Simulation summary

* C14H24FeKN8 [I4/m]: r2SCAN + spin-orbit coupling iron orbital moment m_orb for S ∥ c 0.034 Bohr magnetons, orbital moment μ_L of Fe with magnetisation parallel to [140] 0.036 Bohr magnetons
* NiIrB [Fdd2, orthorhombic]: r2SCAN + spin-orbit coupling nickel orbital moment m_orb for S ∥ c 0.019 Bohr magnetons